Simulation summary

ThCr2Si2-type LaPd2As2 / MACE-MPA-0 (machine-learned potential) / volume of the conventional unit cell (10 atoms): 197.3 Å³